First-principles data

Y₃Mg₃Rh₂Ir (P-62m) by DFT (r2SCAN) → avg. Bader vol. (Y) 16.5 Å3, avg. Bader vol. (Mg) 6.9 Å3, avg. Bader vol. (Rh) 36.1 Å3, avg. Bader vol. (Ir) 42.7 Å3
La5Sn3N (P63/mcm) by DFT (r2SCAN) → optical absorption per unit volume of a small spherical particle in water between 400 and 700 nm 16 μm²/μm³, optical absorption per unit volume of a small spherical particle in water between 700 and 1350 nm 5.7 μm²/μm³
BeCdSn₂P₄ (I-4), hydrogen in an interstitial position (Hᵢ) by r²SCAN, against HSE06's band edges → defect donor level below the conduction band edge 0.55 eV, deepest defect level measured from the nearest band edge 0.55 eV, E_A − E_V 1.04 eV, ΔE_form(H_i, q = +1) at the VBM 0.80 eV
CaMn2SnO6 (R3) by hybrid DFT (HSE06) → size of the largest magnetic moment inside any manganese atomic sphere 4.11 μB